First-principles data

Formula & Space group & System & Method & Result \\
\hline
Br2I6NbTa & C2, no. 5 & -1.5% [010] uniaxial strain & rVV10 & E(ε) − E(0) 1.592 meV atom⁻¹; uniaxial stress σ (positive in tension) -1.003 GPa \\
AgFLaSb & P4/nmm, no. 129 & -3% [001] uniaxial strain & r2SCAN & E(ε) − E(0) 2.851 meV atom⁻¹; uniaxial stress σ (positive in tension) -1.282 GPa \\
Cs5F2H3 & C2/m, no. 12 & +2.4% (001) biaxial strain, out-of-plane dimension fixed & PET-MAD-S 1.6 (machine-learned potential) & E(ε) − E(0) 3.454 meV atom⁻¹; mean biaxial stress (tension positive) 0.731 GPa \\
MgGa2HfO6 & R3 & +1.5% uniaxial strain along [0001] & MACE-MPA-0+D3(BJ) (machine-learned potential) & E(ε) − E(0) 1.546 meV atom⁻¹; uniaxial stress σ (positive in tension) 3.124 GPa \\
CdPbSe4Sn2 & Pmmm, no. 47 & [100]–[010] shear strain: +2.25% & N12 & E(ε) − E(0) 0.548 meV atom⁻¹; shearing stress 0.315 GPa \\
Cd3MgSe6Zn2 & Cm, no. 8 & under biaxial strain of -1% in the (001) plane & PET-OMat-S (machine-learned potential) & E(ε) − E(0) 1.210 meV atom⁻¹; mean biaxial stress (tension positive) -0.708 GPa \\
O3PdTe & P21/m, no. 11 & under biaxial strain of -1% in the (001) plane & rVV10 & E(ε) − E(0) 0.451 meV atom⁻¹; mean biaxial stress (tension positive) -0.469 GPa \\
orthorhombic perovskite KNbO3 & - & under biaxial strain of +1.2% in the (001) plane & r2SCAN & E(ε) − E(0) 3.911 meV atom⁻¹; mean biaxial stress (tension positive) 3.939 GPa \\
I4KNaTl2 & P2/m, no. 10 & +3% [100] uniaxial strain & PBEsol & E(ε) − E(0) 1.306 meV atom⁻¹; uniaxial stress σ (positive in tension) 0.362 GPa \\
BaP2S8Ti & P-3, no. 147 & +4.5% (0001) biaxial strain, out-of-plane dimension fixed & vdW-DF-C09 & E(ε) − E(0) 28.26 meV atom⁻¹; mean biaxial stress (tension positive) 4.239 GPa \\
PSi & P-3m1, no. 164 & under biaxial strain of -1% in the (0001) plane & LDA & E(ε) − E(0) 2.241 meV atom⁻¹; mean biaxial stress (tension positive) -1.855 GPa \\
TlSe-type InGaTe2 & I4/mcm & +2% biaxial strain in the (110) plane & PBEsol & E(ε) − E(0) 4.534 meV atom⁻¹; mean biaxial stress (tension positive) 1.224 GPa \\
Cs2I4InNa & P2/m, no. 10 & +3% (001) biaxial strain, out-of-plane dimension fixed & r2SCAN & E(ε) − E(0) 6.472 meV atom⁻¹; mean biaxial stress (tension positive) 0.675 GPa \\
TaNi5 & P-62m & -4.5% uniaxial strain along [0001] & r2SCAN+SOC & E(ε) − E(0) 23.94 meV atom⁻¹; uniaxial stress σ (positive in tension) -14.79 GPa \\
Cd2HgS2Te & Imm2 & +1.5% biaxial strain in the (010) plane & PET-OMat-S (machine-learned potential) & E(ε) − E(0) 3.068 meV atom⁻¹; mean biaxial stress (tension positive) 1.117 GPa \\
Ga3Al2BAs6 & P3m1 & +0.8% biaxial strain in the (0001) plane & GFN1-xTB (tight binding) & E(ε) − E(0) 1.197 meV atom⁻¹; mean biaxial stress (tension positive) 1.099 GPa \\
Pb2HgSn3Se6 & C2/m & -3% uniaxial strain along [010] & PBEsol & E(ε) − E(0) 2.823 meV atom⁻¹; uniaxial stress σ (positive in tension) -1.118 GPa \\
AlGa3SSe3 & P3m1, no. 156 & under biaxial strain of -0.75% in the (0001) plane & rev-vdW-DF2 & E(ε) − E(0) 1.165 meV atom⁻¹; mean biaxial stress (tension positive) -0.874 GPa \\
β′-MoO3 & - & under biaxial strain of +2% in the (001) plane & r2SCAN & E(ε) − E(0) 3.936 meV atom⁻¹; mean biaxial stress (tension positive) 1.750 GPa \\
epsilon-FeSi & P213 & -3% biaxial strain in the (110) plane & N12 & E(ε) − E(0) 31.80 meV atom⁻¹; mean biaxial stress (tension positive) -15.93 GPa \\
TiMoTaC3 & P3m1 & -3% uniaxial strain along [0001] & MACE-MPA-0 (machine-learned potential) & E(ε) − E(0) 12.94 meV atom⁻¹; uniaxial stress σ (positive in tension) -12.94 GPa \\
CoMn2Zn & P4mm, no. 99 & under biaxial strain of -1.5% in the (100) plane & PET-OMat-S (machine-learned potential) & E(ε) − E(0) 1.276 meV atom⁻¹; mean biaxial stress (tension positive) -2.007 GPa \\
ReSTe & F-43m, no. 216 & +3% [110] uniaxial strain & r2SCAN & E(ε) − E(0) 6.958 meV atom⁻¹; uniaxial stress σ (positive in tension) 3.290 GPa \\
ScInAl2N4 & C2/m & +1.6% biaxial strain in the (100) plane, other dimensions held & r2SCAN & E(ε) − E(0) 8.819 meV atom⁻¹; mean biaxial stress (tension positive) 8.790 GPa \\